{"formula": "Bi2AgY (100)", "sg": "P4/nmm", "case": "Bi2AgY-terminated, with Bi2AgY beneath", "xc": "r2SCAN+rVV10", "outer atoms move out from slab middle (Y) [Å]": -0.38, "outer atoms move out from slab middle (Ag) [Å]": -0.47, "outer atoms move out from slab middle (Bi) [Å]": 0.31}